Computed values

triclinic Cs2Sb2TeS3 (space group P-1) was studied in r2SCAN+rVV10, where its average volume per atom equals 37.5 A^3/atom.

Within DFT-r2SCAN, monoclinic CsSc2Zr2N5 (space group P2_1/m) is found to have an average volume per atom of 15.5 A^3/atom.